Formula  Case  Method  Working capacity [mmol/g]
LAU-framework SiO₂ at a temperature of 290 K and a pressure of 3 bar  20% xenon in krypton, pressure swing down to 0.02 bar  Ours   (rVV10)  0.143